{"formula": "Ag3Pd2La3", "sg": "Cmcm", "xc": "r²SCAN", "plasma frequency [eV]": 2.77, "rms Fermi velocity [×10⁵ m/s]": 3.70, "resistivity times mean free path [×10⁻¹⁶ Ω m²]": 25.2, "lowest plasma frequency [eV]": 2.04, "highest plasma frequency [eV]": 3.27, "resistivity times mean free path along best axis [×10⁻¹⁶ Ω m²]": 18.4}
{"formula": "CuIr4Ca2Ge3", "sg": "P-4m2", "xc": "r²SCAN", "plasma frequency [eV]": 3.25, "rms Fermi velocity [×10⁵ m/s]": 4.57, "resistivity times mean free path [×10⁻¹⁶ Ω m²]": 21.7, "lowest plasma frequency [eV]": 2.38, "highest plasma frequency [eV]": 3.61, "resistivity times mean free path along best axis [×10⁻¹⁶ Ω m²]": 17.8}
{"formula": "Zn2Rh3Fe", "sg": "P4/mmm", "xc": "r²SCAN", "plasma frequency [eV]": 5.16, "rms Fermi velocity [×10⁵ m/s]": 6.95, "resistivity times mean free path [×10⁻¹⁶ Ω m²]": 12.9, "lowest plasma frequency [eV]": 3.01, "highest plasma frequency [eV]": 5.95, "resistivity times mean free path along best axis [×10⁻¹⁶ Ω m²]": 9.66}
{"formula": "GaYb2", "sg": "Pnma", "xc": "r²SCAN", "plasma frequency [eV]": 1.56, "rms Fermi velocity [×10⁵ m/s]": 1.23, "resistivity times mean free path [×10⁻¹⁶ Ω m²]": 28.1, "lowest plasma frequency [eV]": 1.30, "highest plasma frequency [eV]": 1.87, "resistivity times mean free path along best axis [×10⁻¹⁶ Ω m²]": 20.6}